DFT results

## Ce2Hf2O5Se2 in I4/mmm
DFT (r2SCAN) results
total magnetic moment per atom: 0.2 μB per atom

## Pa1 Pu2 Zn6 in R$\bar{3}$m
DFT (r2SCAN) results
total magnetic moment per atom: 1.4 μB per atom

## Pb1 Ra1 Si1 in Pmn2$_1$
DFT (r2SCAN) results
total magnetic moment per atom: 0.0 μB per atom

## Ba3Fe2WO9 in P63mc
r2SCAN+U results
total magnetic moment per atom: 0.0 μB per atom

## Al3 Si1 Th2 in Pmm2
DFT (r2SCAN) results
total magnetic moment per atom: 0.0 μB per atom

## Au4 Ca2 Ga3 in C2/m
DFT (r2SCAN) results
total magnetic moment per atom: 0.0 μB per atom

## Ag2 Cd1 Se2 Si1 Te2 in C2
r2SCAN+rVV10 results
total magnetic moment per atom: 0.0 μB per atom

## Au2 Mn1 Zr1 in P4/nmm
DFT (r2SCAN) results
total magnetic moment per atom: 0.0 μB per atom

## LaPdGe in P63/mmc
DFT (r2SCAN) results
total magnetic moment per atom: 0.0 μB per atom

## Bi3 Pd3 Y1 in C2/m
r2SCAN+rVV10 results
total magnetic moment per atom: 0.0 μB per atom

## Fe2CoNi in Pmmm
DFT (r2SCAN) results
total magnetic moment per atom: 2.2 μB per atom

## Ga4 Ni1 Ti5 in P4/mmm
DFT (r2SCAN) results
total magnetic moment per atom: 0.1 μB per atom

## Co1 Fe2 in Cmmm
DFT (r2SCAN) results
total magnetic moment per atom: 2.4 μB per atom

## NbMnGa in I4mm
WC results
remark: doubtful
total magnetic moment per atom: 0.0 μB per atom

## CuZrO3 in P21/c
r2SCAN+U+rVV10 results
remark: the magnetic order is undecided
total magnetic moment per atom: 0.2 μB per atom

## La1 Li1 N4 Pu2 in Cmcm
DFT (r2SCAN) results
total magnetic moment per atom: 0.0 μB per atom

## Ba$_3$SiO$_5$ (tribarium silicate) in I4/mcm
r2SCAN+rVV10 results
total magnetic moment per atom: 0.0 μB per atom

## Ba2 Cu1 O6 W1 in I4/mmm, +2% biaxial strain in the (001) plane, other dimensions held
DFT (r2SCAN) results
total magnetic moment per atom: 0.1 μB per atom

## stannite Cu2CdSnSe4 in I-42m
DFT (r2SCAN) results
total magnetic moment per atom: 0.0 μB per atom

## Cs1 Cu4 S3 in P4/mmm
DFT (r2SCAN) results
total magnetic moment per atom: 0.0 μB per atom

## KNa2Ni2O4 in P21/c
r2SCAN+U results
total magnetic moment per atom: 0.1 μB per atom

## Ba1 Cr1 S2 in P4/nmm
DFT-PBEsol results
total magnetic moment per atom: 1.0 μB per atom

## O7 P2 V1 in P$\bar{1}$
r2SCAN+U results
total magnetic moment per atom: 0.1 μB per atom

## F6 Mg1 Pu1 in C2/m
r2SCAN+U results
total magnetic moment per atom: 0.5 μB per atom

## Ba1 Fe1 O6 Se1 in C2, spins up-up-down-down
LDA+U results
total magnetic moment per atom: 0.0 μB per atom

## GdVO$_4$ (gadolinium orthovanadate) in I4$_1$/amd
DFT (r2SCAN) results
total magnetic moment per atom: 0.0 μB per atom

## Au1 Br4 Cu2 in P$\bar{4}$2m
r2SCAN+rVV10 results
total magnetic moment per atom: 0.0 μB per atom

## Ca5 In2 Rh1 in I4/mcm
DFT (r2SCAN) results
total magnetic moment per atom: 0.0 μB per atom

## Ni2Co3O8 in C2/m
DFT (r2SCAN) results
total magnetic moment per atom: 0.0 μB per atom

## B2 neptunium monotelluride
DFT (LDA) results
total magnetic moment per atom: 2.3 μB per atom

## Te4 V1 W1 in P$\bar{6}$m2
revTPSS results
total magnetic moment per atom: 0.2 μB per atom

## Cr1 O5 Ru1 in C2/c
r2SCAN+rVV10 results
total magnetic moment per atom: 0.0 μB per atom